DFT results

- BaCu2Si4Sr (Amm2), 1:1 superlattice: r²SCAN+D4 formation energy -0.3 eV per atom
- CrSn4Ti2 (C2/m): r²SCAN formation energy -0.1 eV per atom
- TeSe2O6 (P21/c): GGA-PBEsol formation energy -0.9 eV per atom
- Al4IrLa (Pmma): r²SCAN formation energy -0.8 eV per atom
- Cd2O3Sr (Immm): r²SCAN formation energy -1.8 eV per atom
- KTaI3Cl3 (R3m): r²SCAN+rVV10 formation energy -1.3 eV per atom
- Al4Cu7Ga (P-1): GGA-PBEsol formation energy -0.2 eV per atom
- boralsilite (Al16B6O37Si2): r²SCAN formation energy -3.1 eV per atom
- LaPdP (P-6m2): r²SCAN formation energy -1.4 eV per atom
- InO5RhTi (P2_1/c): r²SCAN formation energy -2.1 eV per atom
- CaMg14Al (Amm2): r²SCAN formation energy 0.0 eV per atom
- Co3Rh5 (P6_3/mmc): r²SCAN formation energy 0.0 eV per atom